{"formula": "titania(B)", "sg": "C2/m, #12", "lab value": "TiO2 (rutile, P42/mnm): refractive index 2.61 (at 589 nm, in the basal plane)", "xc": "r2SCAN shifted to the HSE06 gap", "refractive index at 589 nm in a direction 11° from the a axis": 2.27, "refractive index at 589 nm for light polarized along b": 2.29, "n(589 nm) at 28° from c": 2.35}
{"formula": "Mo3TiS6Te2", "sg": "P3m1, #156", "case": "-0.8% biaxial strain parallel to (0001)", "xc": "HSE06+D3(BJ)", "computed band gap [eV]": 0.00}
{"formula": "CsTlAl2Cl8", "sg": "R-3", "xc": "r2SCAN+rVV10", "energy above hull (E_hull) [meV atom⁻¹]": 10, "E_coh per atom [eV atom⁻¹]": 3.67, "density [g/cc]": 3.10, "DFT+SOC formation energy [eV atom⁻¹]": -1.898}
{"formula": "CuInSe2", "sg": "R-3m, #166", "lab value": "CuInSe2 (I-42d): formation enthalpy -200 kJ/mol", "xc": "SCAN", "remark": "doubtful: it includes the strain energy of another functional's geometry", "enthalpy of formation [eV atom⁻¹]": -0.33}
{"formula": "ZrGeO4(001) (I41/a) on GaGeTe(0001) (R-3m)", "xc": "r2SCAN+rVV10 with HSE06 band edges", "VBO (film relative to the substrate) [eV]": -4.17, "CBO (film relative to the substrate) [eV]": 0.845}
{"formula": "Ru2CoBa3O9", "sg": "P-3m1, #164", "case": "temperature: 600 K", "xc": "r2SCAN+U", "intragrain lattice thermal conductivity along a for a grain size of 100 nm [W/(m·K)]": 2.7, "intragranular κ_lat along the b axis (grain size 100 nm) [W/(m·K)]": 2.7, "c-axis lattice thermal conductivity of a single 100 nm grain [W/(m·K)]": 2.5}
{"formula": "C6H18Cl2CoN18O4", "sg": "P1", "xc": "r2SCAN+rVV10", "energy separation between the spin-up and spin-down valence band maxima [eV]": 0.62, "CBM offset between the two spin channels [eV]": 1.04}
{"formula": "Fm-3m Au(111) on Pm-3m Mg3NF3(100), fit 2", "xc": "r2SCAN+rVV10", "remark": "this method failed a lab check: work of separation", "interface separation energy [J m⁻²]": 0.959}
{"formula": "LiNbO3-type zinc metatitanate", "sg": "R3c, #161", "case": "vacant titanium site (Va_Ti)", "xc": "r2SCAN with HSE06 band edges", "N_unpaired (q = +2)": 0.00, "N_unpaired (q = +1)": 1, "N_unpaired (q = -4)": 0.00}
{"formula": "3C-silicon carbide", "sg": "F-43m, #216", "case": "phosphorus incorporated on the silicon sublattice next to a vacant silicon site (P_Si–Va_Si)", "xc": "DFT (r2SCAN)", "remark": "P_Si–v_Si(+1) can rearrange into a lower defect; P_Si–v_Si can rearrange into a lower defect; v_Si can rearrange into a lower defect", "association energy (energy released on pairing) for P_Si^{•} + Va_Si^{×} ⇌ (P_Si–Va_Si)^{•} [eV]": 0.07}
{"formula": "Ga5InSb6", "sg": "R3, #146", "xc": "MN12-SX", "computed lowest direct bandgap [eV]": 0.365}
{"formula": "Sr4Ca3Ag", "sg": "P4/mmm", "xc": "DFT (r2SCAN)", "volume dependence of the magnetic moment, ∂ln m/∂ln V": 11.6, "bulk modulus of elasticity [GPa]": 16.5}
{"formula": "Al12Mo", "sg": "Im-3, #204", "xc": "DFT (r2SCAN)", "Mo 4d PDOS at EF (states/eV/Mo atom)": 0.47, "Al 3p PDOS at EF (states/eV/Al atom)": 0.19}
{"formula": "Y2O2Te", "sg": "Fddd", "xc": "DFT (r2SCAN)", "average on-site force constant of Y [N/m]": 180, "average on-site force constant of O [N/m]": 148, "average on-site force constant of Te [N/m]": 89}
{"formula": "VMnCo4Si2", "sg": "R-3m", "xc": "DFT (r2SCAN)", "maximum ρλ over the transport axes [×10⁻¹⁶ Ω m²]": 26.5, "spin polarization P of the electric current [%]": 100}
{"formula": "Ba2LaRuO6", "sg": "C2/m", "xc": "DFT (r2SCAN)", "energy above hull (E_hull) [meV atom⁻¹]": 0.0, "E_coh per atom [eV atom⁻¹]": 5.79, "density [g/cc]": 6.47}
{"formula": "PtMnSrO6", "sg": "P312, #149", "case": "temperature: 600 K", "xc": "DFT (r2SCAN)", "wavenumber below which vibrational modes carry 50% of the heat current [cm⁻¹]": 65, "wavenumber below which vibrational modes carry 90% of the heat current [cm⁻¹]": 192}
{"formula": "Sn3Zr2Y4N3", "sg": "C2/c, #15", "xc": "DFT (r2SCAN)", "enthalpy of formation [eV atom⁻¹]": -1.29}
{"formula": "UPaCs2O6", "sg": "Fm-3m, #225", "xc": "r2SCAN shifted to the HSE06 gap", "static refractive index n(0)": 2.01, "clamped-ion dielectric permittivity ε(∞)": 4.06, "n at 589 nm": 2.05, "reciprocal dispersive power": 37, "E_onset (direct absorption, α = 1/μm) [eV]": 5.54, "computed blueshift of the absorption onset from the bandgap [eV]": 1.74}
{"formula": "AuCuPdTi", "sg": "I-4m2, #119", "xc": "DFT (r2SCAN)", "C_abs/V of a small sphere in water (400–700 nm) [μm²/μm³]": 10, "C_abs/V of a small sphere in water (700–1350 nm) [μm²/μm³]": 4.2}
{"formula": "body-centered cubic niobium metal", "xc": "DFT-PBEsol", "mean density of states in a window of roughly ±0.2 eV centred on EF [states/eV per atom]": 1.512, "Fermi-surface average of vF [10⁵ m/s]": 5.660}
{"formula": "UNi2Rb2Te4", "sg": "P-1, #2", "xc": "r2SCAN+rVV10", "enthalpy of formation [eV atom⁻¹]": -0.80}
{"formula": "CaCdNH", "sg": "P63mc", "xc": "SevenNet-0 (machine-learned potential)", "minimum optical phonon frequency ω_min at the Γ point (imaginary modes negative) [cm⁻¹]": 32.72}
{"formula": "CdMg3O4", "sg": "Cmmm, #65", "case": "temperature: 600 K", "xc": "DFT (r2SCAN)", "third- to second-order force ratio F3/F2 in percent at classical thermal displacements": 21, "percentage of the inverse lifetime of heat-carrying phonons due to four-phonon collisions": 16, "percentage of κ_lat carried by phonon coherences": 17}